InSnSb (P3m1), in the AuSnSb lattice by PBEsol → lowest optical phonon at the zone centre (negative if imaginary) 119.2 cm⁻¹
ordered Sc₀.₅In₀.₅N (C2/m) by PBEsol → lowest optical phonon at the zone centre (negative if imaginary) 124.6 cm⁻¹, mean electronic relative permittivity 9.610, long-wavelength refractive index (mean over directions) 3.100
trigonal elemental selenium (P3₁21) by rVV10 → lowest optical phonon at the zone centre (negative if imaginary) 113.5 cm⁻¹, mean lattice thermal conductivity at 300 K 2.664 W/(m K), lattice thermal conductivity along the c axis at 300 K 4.952 W/(m K), mean lattice thermal conductivity at 300 K with a single isotope of each element 2.720 W/(m K); vs experiment: thermal conductivity 2 W/(m K) (298 K), thermal conductivity 4.52 W/(m K) (gray, along c, 300 K)
Sc₂Rh₄SnGe (P4/nmm) by HSE06 → lowest optical phonon at the zone centre (negative if imaginary) 67.52 cm⁻¹
LiCuSc2Se4 (I-42m), +5.4% shear strain between [100] and [001] by PBEsol → lowest optical phonon at the zone centre (negative if imaginary) 49.37 cm⁻¹, mean electronic relative permittivity 7.101, long-wavelength refractive index (mean over directions) 2.665
Ti₂Ga₅ (P4/mbm) by PET-OMat-S (machine-learned potential) → lowest optical phonon at the zone centre (negative if imaginary) 76.27 cm⁻¹
Li₂LaInTe₄ (P2/m) by PBEsol → lowest optical phonon at the zone centre (negative if imaginary) 26.70 cm⁻¹
BaCaSbBr (R-3m) by PET-OMat-S (machine-learned potential) → lowest optical phonon at the zone centre (negative if imaginary) 41.12 cm⁻¹, mean lattice thermal conductivity at 300 K 0.876 W/(m K), lattice thermal conductivity across the c axis at 300 K 0.907 W/(m K), lattice thermal conductivity along the c axis at 300 K 0.814 W/(m K), mean lattice thermal conductivity at 300 K with a single isotope of each element 0.879 W/(m K)